We ran SevenNet-l3i5 (machine-learned potential) on Ga₄Al₂N₃P₃ in R3 and found that its C44 is 31.23 GPa, its Poisson's ratio (Voigt–Reuss–Hill average) is 0.325, its empirically predicted hardness HV is 4.731 GPa, its isotropic aggregate VP is 5.399 km/s, its transverse wave speed cT in a polycrystalline solid is 2.749 km/s and its Debye temperature ΘD from the average sound velocity is 366.9 K.
When ZnIn₆Ga in Amm2 is calculated with DFT-r2SCAN, the bare conduction-electron plasma energy Ep is 9.23 eV, the lowest unscreened intraband plasma energy over electric-field directions is 9.12 eV, the lowest plasmon energy is 11.34 eV, the localised surface plasmon Q factor (−ε1/ε2) for 633 nm light is 2.6, the solar absorptivity of the opaque material is 9 % and the T_vis of a 10 nm film is 14 %.
We ran DFT-HSE06 on interstitial Cu in amorphous MgAl2O4 (mean over sites) (remark: this method missed its lab check; a learned potential made the glass; often inside a band) and found that its ε_vert(0→-1) − E_VBM is 5.44 eV and its vertical CTL (0 → -1) depth from the CBM is -0.26 eV.
When LiHf2Al9 in P4/mmm is calculated with DFT-r2SCAN, the Li-site Vzz is 0.07 ×10²¹ V/m², the asymmetry parameter η of the Li EFG tensor is 0.00, the abs(CQ) for Li is 0.069 MHz, the highest ν_NQR(Li) is 0.035 MHz, the Hf-site Vzz is -2.78 ×10²¹ V/m² and the asymmetry parameter η of the Hf EFG tensor is 0.00.
When CaCoTi₂O₆ in P4₂/nmc is calculated with r²SCAN+U (remark: the magnetic order is undecided), the largest site-resolved magnetic moment is 2.56 μ_B, the magnetisation μ0M is 0.00 T and the energy change from FM to the most stable non-FM ordering is 0.0 meV per magnetic atom.
When Ga27As25N2 in R3m is calculated with DFT-r2SCAN, the n(Ga 4s) per atom summed over filled states is 1.0, the Ga 4s-band center vs. EF (occupied states) is -7.09 eV, the n(Ga 4p) per atom summed over filled states is 1.7, the Ga 4p-band center vs. EF (occupied states) is -4.20 eV, the n(As 4s) per atom summed over filled states is 1.4 and the As 4s-band center vs. EF (occupied states) is -11.05 eV.
When CaZn6Ga6 in Immm is calculated with DFT-r2SCAN, the Ca 3d partial density of states at the Fermi level per eV per Ca atom is 0.24, the Zn 3d partial density of states at the Fermi level per eV per Zn atom is 0.011, the Ga 4s partial density of states at the Fermi level per eV per Ga atom is 0.10 and the Ga 4p partial density of states at the Fermi level per eV per Ga atom is 0.25.
We ran DFT-r2SCAN on amorphous Co₀.₈₂Ta₀.₁₈ (remark: a learned potential made the glass; some cells are partly ordered) and found that its harmonic specific heat at 500 K is 0.300 J g⁻¹ K⁻¹ and its harmonic specific heat at 600 K is 0.303 J g⁻¹ K⁻¹.